r2SCAN meta-GGA run on Ba2IrO6Ru in R-3m (remark: has imaginary modes; may be too low, without LO-TO splitting) finished: highest lattice vibrational frequency = 705 1/cm
HSE06 + spin-orbit coupling run on AlIrTiZn in F-43m finished: 600 K intrinsic carrier concentration = 3.1e+17 cm^-3, 900 K intrinsic carrier concentration = 6.2e+18 cm^-3
r2SCAN meta-GGA run on TiFeCuGa in F-43m finished: interband part of Im ε(ω) at a photon energy of 0.5 eV = 54, interband part of Im ε(ω) at a photon energy of 0.75 eV = 34, interband part of Im ε(ω) at a photon energy of 1 eV = 28, interband part of Im ε(ω) at a photon energy of 1.25 eV = 23, interband part of Im ε(ω) at a photon energy of 1.5 eV = 19, interband part of Im ε(ω) at a photon energy of 2 eV = 15
r2SCAN+rVV10 run on BiSnY2 in Cmcm finished: C44 = 17.3 GPa, C55 = 72.9 GPa, C66 = 28.2 GPa
r2SCAN meta-GGA run on Ca10Al6Si13N30 in P1 finished: calculated smallest valence-to-conduction band separation at the same k-point = 2.19 eV
r2SCAN meta-GGA run on Pd3Ti2 in C2/m finished: d ln M/d ln V = 2.15, inverse volume compressibility = 166 GPa
r2SCAN meta-GGA run on GeIrU in Pnma finished: volume = 19.0 Å^3/atom
r2SCAN+rVV10 run on Os(0001) on Li-terminated LiAlO2(101) (remark: this method failed a lab check: a work of adhesion's change between two substrates) finished: reversible work per unit area to separate the interface into two free surfaces = 0.85 J/m^2, work of adhesion (lesser of the work of separation and twice the metal surface energy) = 0.85 J/m^2, wetting angle θ = 140 deg
r2SCAN meta-GGA run on Zr3GeP in Cmcm finished: elastic Debye temperature θD = 362.2 K
r2SCAN meta-GGA run on MoO9Te2Th in C2/c finished: absolute value of eQV_zz/h at the molybdenum nucleus = 3.73 MHz, highest zero-field quadrupole resonance frequency of the Mo nuclei = 1.10 MHz
r2SCAN+rVV10 run on FrRb3S2 in P-4m2 finished: volume = 40.4 Å^3/atom
r2SCAN+rVV10 run on Tl5AuCl4 in I4/m finished: valence-band hole effective mass within the ab plane = 0.93 m0, effective mass of holes in the c direction = 0.069 m0